DFT results

ScWN₃ [R3c] by DFT-PBEsol -> cell volume (hexagonal axes, 30 atoms) 341.6 Å³
TaNb3P4 [C2/m] by DFT-PBEsol -> cell volume 254.6 Å³, number of formula units Z 2